First-principles data

## ErPdAl (space group P-62m)
DFT-r2SCAN results
elastic constant (C11): 146 GPa
elastic constant (C12): 72.3 GPa
elastic constant (C13): 100 GPa
elastic constant (C33): 129 GPa
elastic constant (C44): 54.9 GPa

## orthorhombic TaPdSi (space group No. 62)
DFT-r2SCAN results
elastic constant (C44): 106 GPa
elastic constant (C55): 92.3 GPa
elastic constant (C66): 129 GPa

## monoclinic Ni2Pd3O8 (space group No. 12)
r2SCAN+U shifted to the HSE06 gap results
theoretical onset above band gap: 0.10 eV
onset of direct absorption at 10 per μm: 2.98 eV
direct absorption at 589 nm: 0.00 per μm
efficiency of an ideal solar cell 0.5 μm thick by direct absorption: 11.2 %

## BaSi (space group Cmcm)
DFT-r2SCAN results
permittivity at 633 nm (ε1): 7.3
permittivity at 633 nm (ε2): 12

## tetragonal TiTa2Pd (space group No. 99)
DFT-r2SCAN results
width of hyperbolic range: 0.00 eV
mean interband ε2 from 800 to 2500 nm: 48

## triclinic NiFe3Cr2(PO4)6 (space group No. 1)
r2SCAN+U results
mean Bader charge (Ni): 1.62 e
mean Bader charge (Fe): 2.04 e
mean Bader charge (Cr): 2.01 e
mean Bader charge (P): 3.90 e
mean Bader charge (O): -1.46 e

## orthorhombic AtCl3 (space group No. 36)
r2SCAN+rVV10 shifted to the HSE06 gap results
theoretical onset above band gap: 0.35 eV
onset of direct absorption at 10 per μm: 3.79 eV
direct absorption at 589 nm: 0.00 per μm
efficiency of an ideal solar cell 0.5 μm thick by direct absorption: 8.8 %

## orthorhombic Y2NbCo2 (space group No. 71)
DFT-r2SCAN results
volume: 19.5 Å³/atom

## orthorhombic Sr2Ga5Ge (space group No. 63)
DFT-r2SCAN results
states at the Fermi level per eV per atom of its element (Sr 4d): 0.28
states at the Fermi level per eV per atom of its element (Ga 4s): 0.047
states at the Fermi level per eV per atom of its element (Ga 4p): 0.21
states at the Fermi level per eV per atom of its element (Ge 4s): 0.043
states at the Fermi level per eV per atom of its element (Ge 4p): 0.26

## Cu4NiSn (space group C2)
DFT-r2SCAN results
volume: 12.8 Å³/atom

## monoclinic CsCrP2SeS6 (space group No. 5)
r2SCAN+rVV10 results
Neel temperature: 12 K
mean field temperature: 26 K
Curie Weiss temperature: -32 K
magnon bandwidth: 5.1 meV
fastest magnon speed: 3.6 km/s
slowest magnon speed: 0.53 km/s

## tetragonal Ag2MgGeS4 (space group No. 82), (1 1 2) facet, top layer S, then 2 S, from the bulk band edges
DFT-r2SCAN results
surface ionization energy: 6.54 eV